{"compound": "YFeNi4", "space_group": "P-6m2, #187", "method": "SevenNet-0 (machine-learned potential)", "cell volume V (6 atoms) [Å³]": 83.28}